First-principles data

In0.18Te0.7Se0.12 glass was studied in r2SCAN+rVV10 (remark: a learned potential made the glass), where its mass density equals 5.73 g/cm^3.
Y4CoAt5 in C2/m was studied in r2SCAN+rVV10, where its Fermi-level density of states g(EF) in the presence of SOC equals 0.24 per eV per atom.
A Tm substitutional on Ti (TmTi) in Ti3O3N2 in Cmcm (4c lattice site at (0, 0.2, 0.25) in reduced coordinates) was studied in r2SCAN with HSE06 band edges (remark: 4f levels left out), where its acceptor ionization energy (0/−1) equals 0.01 eV and its E_CBM - E(0/−1) equals 2.72 eV.
Within r2SCAN, the (001) surface of Sc2Cu2Zn3 in C2/m (ending in half a plane of Zn over Zn and, on the other side, ending in half a plane of Zn over Sc) is found to have a mean E_surf of 1.51 J m⁻² and an average of the principal surface stresses (mean of both faces, tension positive) of 1.0 N/m.
L10 VIr was studied in MACE-MPA-0 (machine-learned potential), where its lowest zone-centre optic mode frequency (negative when imaginary) equals 104.1 1/cm.
Within r2SCAN, amorphous Fe66Co14P10W10 (remark: a learned potential made the glass; some cells are partly ordered) is found to have a mass density of 9.10 g/cm^3.
LaZn10Al2 in Fmmm was studied in r2SCAN, where its 44 component of the elastic stiffness tensor in Voigt notation equals 76.8 GPa, its 55 component of the elastic stiffness tensor in Voigt notation equals 51.7 GPa and its 66 component of the elastic stiffness tensor in Voigt notation equals 61.2 GPa.
erbium iron germanide (ErFe4Ge2) in Pnnm was studied in r2SCAN, where its bare plasma frequency ωpl equals 3.11 eV, its square root of the mean-square Fermi velocity equals 3.48 ×10⁵ m/s, its ρλ equals 20.0 ×10⁻¹⁶ Ω m², its smallest principal plasma frequency equals 2.61 eV, its maximum Drude plasma frequency equals 3.47 eV and its figure of merit ρλ along the optimal transport axis equals 18.5 ×10⁻¹⁶ Ω m².